DFT results

Calculations on BiPt2Se3 [P-3m1, No. 164] with HSE06 hybrid DFT yield a computed band-gap energy of 0.00 eV. With r2SCAN meta-GGA, we obtain for Li4BaCu3F12 [Im-3] a C11 of 133 GPa, a C12 of 37.9 GPa and a C44 of 36.9 GPa. With r²SCAN+rVV10, we obtain for C6H6BIO2 [P-1, No. 2] a m* of holes at 10° from the a-axis of 2.2 mₑ and an effective mass of holes at 11° to the ac-plane normal of 12 mₑ. With r2SCAN meta-GGA, we obtain for ordered Hg0.5Cd0.25Zn0.25S [I-42m, No. 121] a shear elastic modulus of 18.9 GPa, a Young's modulus of 51.6 GPa, a Poisson coefficient of 0.36, a calculated density of 6.10 g/cm3, a bulk modulus B of 63.5 GPa and a universal anisotropy of 1.1. With HSE06 hybrid DFT, we obtain for CsNaHgF6 [P312, No. 149] a cell volume per atom of 21.5 Å3/atom. Experimentally, unstrained HgS (cinnabar (trigonal), P3121) has an electron mobility of 50 cm²/(V s). Calculations on cinnabar (HgS) (uniaxially strained by +1.5% along [0001]) with PBEsol on HSE06 bands + spin-orbit coupling yield an orientation-averaged electron mobility at 300 K of 45.99 cm² V⁻¹ s⁻¹, an electron mobility along the stress direction at 300 K of 62.27 cm² V⁻¹ s⁻¹ and an electron mobility μe at 300 K averaged over directions normal to the stress axis of 37.84 cm² V⁻¹ s⁻¹. Calculations on Ag2NiVSe4 [P-42m] with r²SCAN+rVV10 shifted to the HSE06 gap yield a computed absorption onset energy minus bandgap of 0.00 eV, a direct absorption onset at α = 10 μm⁻¹ of 1.68 eV, a direct-transition absorption coefficient α(589 nm) of 14 per μm and an ideal PCE at 0.5 μm absorber thickness (direct transitions only) of 32.2 %. With r²SCAN+rVV10 with HSE06 band edges, we obtain for antisite Na on the Hg sublattice (NaHg) in Na4HgP2 [R-3m, No. 166] (at the defect's most favorable μ limit) (remark: further charges may be stable) a formation energy with the Fermi level at midgap of 1.21 eV. With r2SCAN meta-GGA, we obtain for Ce2TaIr4Si3 [P-4m2] a DOS at EF with SOC of 0.85 per eV per atom. Calculations on La2Ni3AuGa4 [P-4m2, No. 115] with r2SCAN meta-GGA yield a DOS at EF with SOC of 0.72 per eV per atom. With r²SCAN+rVV10, we obtain for hexagonal SrAg5(10-10)/orthorhombic Sr3P4(010) (remark: this method failed a lab check: work of separation) a work of separation of 1.01 J/m2. Calculations on non-crystalline Fe–P (79 at.% Fe and 21 at.% P) with r2SCAN meta-GGA (remark: a learned potential made the glass) yield a mass density (ρ) of 7.109 g/cm3, a ⟨CN⟩ of 12.249, a mean bond length of 2.566 angstrom and an energy of formation of -0.113 eV/atom. Calculations on the (001) surface of CaGe2VO7 [C2] (ending in O over O and CaV, from the bulk band edges) with r²SCAN+U yield a surface ionization energy of 5.99 eV. With r²SCAN+U, we obtain for CaLaMnMoO6 [Pc, No. 7] a largest sphere-integrated spin magnetic moment of 4.12 Bohr magnetons and an altermagnetic stabilisation energy, min E_other − min EAM of -5.2 meV per magnetic atom. With r2SCAN meta-GGA, we obtain for Au3GeBi2 [Imm2, No. 44] a DOS at EF of 0.38 per eV per atom. Calculations on Mn3Al5 [I4/mmm] with r2SCAN meta-GGA yield a maximum local magnetic moment of 3.16 Bohr magnetons, a Js of 0.29 T, a modulus of the electron spin polarization P(EF) of 24 % and a ferromagnetic stabilization energy relative to the lowest competing magnetic order of -41 meV per magnetic atom. Calculations on BiSbAs2 [R3m] with r²SCAN+D3(BJ) yield a lowest zone-center optical phonon frequency (negative if imaginary) of 45.89 cm-1. With r²SCAN + spin-orbit coupling, we obtain for ScMn2Sn2 [I4/mmm, No. 139] a magnetocrystalline anisotropy constant of -1.15 MJ/m³, a magnetocrystalline energy of -0.38 meV per magnetic atom and a magnetization due to electron spin of 0.84 T. With r²SCAN+rVV10, we obtain for I41/amd Sn(110) on P-6m2 MoP(10-11) a work of separation of 2.62 J/m2, a minimum interfacial distance of 2.81 angstrom and a contact potential Vc of 0.142 eV. Calculations on Sn2HfGeP4 [Cm, No. 8] with r²SCAN+D3(BJ) yield a ΔEf of -0.09 eV/atom. With HISS, we obtain for WIr2 [Cmcm, No. 63] (in the WNi2 lattice) an average DOS within approximately ±0.2 eV of the Fermi level of 0.360 states/eV per atom. With r2SCAN meta-GGA, we obtain for YHOSe [P21/m, No. 11] (-1.5% (001) biaxial strain) a lowest zone-center optical phonon frequency (negative if imaginary) of 96.33 cm-1. Calculations on C4H11BBrF4N [P21/m, No. 11] with r²SCAN+rVV10 yield an electron m* at 3° relative to the a axis of 2.1 mₑ, an electron effective mass me* along the b direction of 4.0 mₑ and an electron effective mass in a direction tilted 3 degrees from the perpendicular to the ab plane of 17 mₑ. With PBEsol+D3, we obtain for ordered Ca3Sn0.5Si0.5O [P4/mmm, No. 123] (-2.4% (110) biaxial strain) an E_strain of 12.41 meV/atom and an average in-plane normal stress (+ tensile, − compressive) of -4.270 GPa.